We ran r²SCAN+U on Cs2Cu3CrF12 (R-3m) and found that its cell volume V (hexagonal axes) is 842.4 Å³ and its number of atoms in the cell is 54.
When Mg2Ga3AlO8 (R3m) is calculated with PET-OMAD-S (machine-learned potential), the cell volume V (hexagonal axes) is 426.2 Å³ and the number of formula units Z is 3.
When silica (C2/m) is calculated with rigid-ion Morse (force field), the cell volume V (Z = 24) is 1401 Å³.
When MgCdZnSnS4 (I-4) is calculated with GGA-PBEsol, the cell volume V is 389.9 Å³ and the number of formula units Z is 2.
We ran MACE-MPA-0 (machine-learned potential) on Ba4ZnAg2Al (C2) and found that its cell volume V (Z = 4) is 1179 Å³.
When half-Heusler MgPdSb is calculated with r²SCAN+SOC, the cell volume V is 249.3 Å³ and the number of atoms in the cell is 12.
We ran GGA-PBEsol on AlBN2 (Pmn21) and found that its cell volume V (Z = 2) is 64.00 Å³.
When Na4HF3 (Pm-3m) is calculated with PET-MAD-S 1.6 (machine-learned potential), the cell volume V (8 atoms) is 98.62 Å³.
We ran vdW-DF-C09 on Ba2HfPbO6 (P4/mmm) and found that its cell volume V is 152.2 Å³ and its number of formula units Z is 1.
We ran EAM (force field) on L12 TiPd3 (Pm-3m) and found that its cell volume V (4 atoms) is 62.91 Å³.
We ran PET-OMat-S (machine-learned potential) on RuNiSi2 (Pmn21) and found that its cell volume V is 103.8 Å³, its number of formula units Z is 2 and its volume per atom is 12.98 Å³.
When LaNb3O9 (Pnma) is calculated with r²SCAN, the cell volume V is 729.6 Å³, the number of formula units Z is 4 and the volume per atom is 14.03 Å³.
We ran HSE on Ba2Mg2P2O (I4/mmm) and found that its cell volume V is 312.9 Å³, its number of atoms in the cell is 14 and its volume per atom is 22.35 Å³.
We ran r²SCAN on Y2Al2C3 (R-3m) and found that its cell volume V (hexagonal axes, 21 atoms) is 292.9 Å³.
We ran OFR2 on herzenbergite (tin monosulfide) and found that its cell volume V is 192.9 Å³, its number of formula units Z is 4 and its volume per atom is 24.11 Å³.
We ran rev-vdW-DF2 on In2P2SnO8 (P-3) and found that its cell volume V (13 atoms) is 209.0 Å³.
We ran r²SCAN on CaMgPt (Pnma) and found that its cell volume V (12 atoms) is 259.6 Å³.
We ran HSE on Nb2WB6 (R-3m) and found that its cell volume V (hexagonal axes, 27 atoms) is 242.0 Å³.
When Ag4PbSI4 (P3m1) is calculated with PBE0, the cell volume V is 336.6 Å³, the number of formula units Z is 1 and the volume per atom is 33.66 Å³.
When hexagonal WC (P-6m2) is calculated with GGA-PBEsol, the cell volume V (Z = 1) is 20.58 Å³.
We ran revTPSS on Pr2Te4O11 (C2/c) and found that its cell volume V is 1055 Å³, its number of atoms in the cell is 68 and its volume per atom is 15.51 Å³.
When Ti4ON3 (Pm-3m) is calculated with r²SCAN, the cell volume V is 76.08 Å³, the number of formula units Z is 1 and the volume per atom is 9.510 Å³.
When SrBe2Ge2O7 (Pmn21) is calculated with r²SCAN, the cell volume V is 273.1 Å³, the number of atoms in the cell is 24 and the volume per atom is 11.38 Å³.
When TaTiRu2 (P4/mmm) is calculated with GGA-PBEsol, the cell volume V is 59.01 Å³, the number of formula units Z is 1 and the volume per atom is 14.75 Å³.
We ran r²SCAN on LaNi3Zn2 (Cmcm) and found that its cell volume V is 384.0 Å³ and its number of formula units Z is 4.
When ZrSi3O8 (C2) is calculated with optB88-vdW, the cell volume V is 376.2 Å³, the number of atoms in the cell is 24 and the volume per atom is 15.68 Å³.
We ran DFT-LDA on VO2F (Cc) and found that its cell volume V (Z = 4) is 182.9 Å³.
When GaAl2In3P3Sb3 (Pmm2) is calculated with PET-MAD-S 1.6 (machine-learned potential), the cell volume V (12 atoms) is 324.7 Å³.
We ran r²SCAN+SOC on TaRh2Zn (P4/mmm) and found that its cell volume V is 58.28 Å³, its number of atoms in the cell is 4 and its volume per atom is 14.57 Å³.
We ran PET-OMat-S (machine-learned potential) on Co5Pt4Ni4 (I4/m) and found that its cell volume V is 323.0 Å³ and its number of formula units Z is 2.
When CrN2 (P63/mmc) is calculated with mBEEF, the cell volume V (6 atoms) is 46.81 Å³ and the volume per atom is 7.802 Å³.
When VCr3Pt12 (Im-3m) is calculated with DFT-LDA, the cell volume V is 451.6 Å³, the number of atoms in the cell is 32 and the volume per atom is 14.11 Å³.